Calculated properties

We ran r²SCAN+U on HfMoO4 [C2/m] and found that its energy above hull is 56 meV/atom, its density is 7.72 g/cm³ and its formation energy with spin-orbit coupling is -2.918 eV/atom.